{"compound": "SrErF5", "space_group": "C2/c", "method": "HSE06", "remark": "4f levels left out", "calculated smallest direct band-gap energy Eg,dir [eV]": 9.55}
{"compound": "Cu2ZnO4", "space_group": "P-1", "method": "HSE06", "calculated smallest direct band-gap energy Eg,dir [eV]": 1.94, "calculated electronic band gap Eg with SOC included [eV]": 1.77}
{"compound": "RbBiHgF6", "space_group": "P312", "method": "HSE06", "calculated smallest direct band-gap energy Eg,dir [eV]": 4.97, "calculated electronic band gap Eg with SOC included [eV]": 4.73, "calculated min. direct gap (incl. SOC) [eV]": 4.73}
{"compound": "LiSrGaN2", "space_group": "C2/m", "method": "r²SCAN", "calculated smallest direct band-gap energy Eg,dir [eV]": 2.52}
{"compound": "MgGa2Se2S2", "space_group": "R-3m", "method": "HSE06", "calculated smallest direct band-gap energy Eg,dir [eV]": 2.38, "calculated electronic band gap Eg with SOC included [eV]": 2.33}
{"compound": "CePaO4", "space_group": "R-3m", "method": "r²SCAN", "calculated smallest direct band-gap energy Eg,dir [eV]": 0.19, "calculated electronic band gap Eg with SOC included [eV]": 0.11}
{"compound": "Mg2Ge3O8", "space_group": "P4_332", "method": "HSE06", "calculated smallest direct band-gap energy Eg,dir [eV]": 5.36}
{"compound": "Ce2BiCuS5", "space_group": "Pnma", "method": "r²SCAN", "calculated smallest direct band-gap energy Eg,dir [eV]": 0.74, "calculated electronic band gap Eg with SOC included [eV]": 0.65}
{"compound": "TlCrSn2Cl8", "space_group": "P-1", "method": "r2SCAN+U+rVV10", "calculated smallest direct band-gap energy Eg,dir [eV]": 2.10, "calculated electronic band gap Eg with SOC included [eV]": 1.99}
{"compound": "Pb3MoO6", "space_group": "C2/c", "method": "HSE06", "calculated smallest direct band-gap energy Eg,dir [eV]": 3.15}
{"compound": "Ag3AsS4", "space_group": "Pmn2_1", "method": "HSE06", "calculated smallest direct band-gap energy Eg,dir [eV]": 1.57, "calculated electronic band gap Eg with SOC included [eV]": 1.56}
{"compound": "Sr6Cu(CN2)2N3", "space_group": "P2_1/c", "method": "HSE06", "calculated smallest direct band-gap energy Eg,dir [eV]": 2.32, "calculated electronic band gap Eg with SOC included [eV]": 2.32}
{"compound": "ordered Cs0.75Na0.25Pb", "space_group": "Cmcm", "method": "HSE06", "calculated smallest direct band-gap energy Eg,dir [eV]": 1.10, "calculated electronic band gap Eg with SOC included [eV]": 0.83, "calculated min. direct gap (incl. SOC) [eV]": 0.99}
{"compound": "Sr2SnSe3", "space_group": "Immm", "method": "HSE06", "calculated smallest direct band-gap energy Eg,dir [eV]": 1.94, "calculated electronic band gap Eg with SOC included [eV]": 1.78, "calculated min. direct gap (incl. SOC) [eV]": 1.90}
{"compound": "C13H15ClN4O3", "space_group": "P1", "method": "HSE06", "calculated smallest direct band-gap energy Eg,dir [eV]": 4.59, "calculated electronic band gap Eg with SOC included [eV]": 4.57}
{"compound": "La7GdO12", "space_group": "I2_12_12_1", "method": "HSE06", "calculated smallest direct band-gap energy Eg,dir [eV]": 5.08}
{"compound": "Pt2PoO4", "space_group": "I4_1/a", "method": "HSE06", "calculated smallest direct band-gap energy Eg,dir [eV]": 0.85, "calculated electronic band gap Eg with SOC included [eV]": 0.14, "calculated min. direct gap (incl. SOC) [eV]": 0.24}
{"compound": "AuSnPSe3", "space_group": "P-1", "method": "HSE06", "calculated smallest direct band-gap energy Eg,dir [eV]": 1.48, "calculated electronic band gap Eg with SOC included [eV]": 1.07, "calculated min. direct gap (incl. SOC) [eV]": 1.43}
{"compound": "GdBiO2S", "space_group": "P3m1", "method": "HSE06", "calculated smallest direct band-gap energy Eg,dir [eV]": 3.76, "calculated electronic band gap Eg with SOC included [eV]": 2.63}
{"compound": "FrNa2NbSe4", "space_group": "I-42m", "method": "r2SCAN+rVV10", "calculated smallest direct band-gap energy Eg,dir [eV]": 2.02, "calculated electronic band gap Eg with SOC included [eV]": 1.96, "calculated min. direct gap (incl. SOC) [eV]": 1.96}
{"compound": "ordered Mg0.8Hg0.2S", "space_group": "I4/m", "method": "HSE06", "calculated smallest direct band-gap energy Eg,dir [eV]": 2.11}
{"compound": "PtS2", "space_group": "P-3m1", "method": "HSE06+D3", "calculated smallest direct band-gap energy Eg,dir [eV]": 1.42, "density [g/cm³]": 8.42, "energy above the convex hull of competing phases [meV atom⁻¹]": -47, "lab value": "density 7.66 g/cm³ (298 K)"}
{"compound": "KYMo2O8", "space_group": "P-3m1", "method": "HSE06", "calculated smallest direct band-gap energy Eg,dir [eV]": 5.56, "calculated electronic band gap Eg with SOC included [eV]": 5.53}
{"compound": "BaFe2O3(OH)2·9H2O", "space_group": "P-1", "method": "HSE06+D3", "calculated smallest direct band-gap energy Eg,dir [eV]": 4.64, "density [g/cm³]": 2.45, "energy above the convex hull of competing phases [meV atom⁻¹]": 32}
{"compound": "Sc2TcO5", "space_group": "C2/c", "method": "HSE06", "calculated smallest direct band-gap energy Eg,dir [eV]": 2.82, "calculated electronic band gap Eg with SOC included [eV]": 2.46}
{"compound": "Rb4Mg3Cl10", "space_group": "I4/mmm", "method": "HSE06", "calculated smallest direct band-gap energy Eg,dir [eV]": 6.38, "calculated electronic band gap Eg with SOC included [eV]": 6.00}
{"compound": "Bi2ScInO6", "space_group": "R3", "method": "HSE06", "calculated smallest direct band-gap energy Eg,dir [eV]": 4.40, "calculated electronic band gap Eg with SOC included [eV]": 3.75, "calculated min. direct gap (incl. SOC) [eV]": 3.95}
{"compound": "HgGeSe", "space_group": "P3m1", "method": "GW (G0W0 from HSE06)", "calculated smallest direct band-gap energy Eg,dir [eV]": 1.71, "Z(VBM)": 0.78, "QP renormalization factor Z_CBM": 0.80, "calculated electronic band gap Eg with SOC included [eV]": 0.65, "calculated min. direct gap (incl. SOC) [eV]": 1.65}
{"compound": "TlCrP2O7", "space_group": "P2_1/c", "method": "HSE06", "calculated smallest direct band-gap energy Eg,dir [eV]": 4.91, "calculated electronic band gap Eg with SOC included [eV]": 4.85}
{"compound": "AgCr(PO4)2", "space_group": "P-1", "method": "HSE06", "calculated smallest direct band-gap energy Eg,dir [eV]": 1.76}
{"compound": "ordered ZnSn0.5Ge0.5P2", "space_group": "I-4", "method": "HSE06", "calculated smallest direct band-gap energy Eg,dir [eV]": 2.02, "calculated electronic band gap Eg with SOC included [eV]": 1.85, "calculated min. direct gap (incl. SOC) [eV]": 1.98}
{"compound": "Cu2FeGeTe4", "space_group": "I-42m", "method": "HSE06", "calculated smallest direct band-gap energy Eg,dir [eV]": 1.15}